DFT results

Compound  Space group  Functional  Field gradient Vzz (Sr) [×10²¹ V/m²]  Field gradient's asymmetry (Sr)  Quadrupole coupling size (Sr) [MHz]  Highest NQR line (Sr) [MHz]  Field gradient Vzz (Fe) [×10²¹ V/m²]  Field gradient's asymmetry (Fe)
triclinic SrFeSe2O8  P-1, No. 2  r2SCAN+U  0.82  0.70  6.04  0.966  20.3  0.01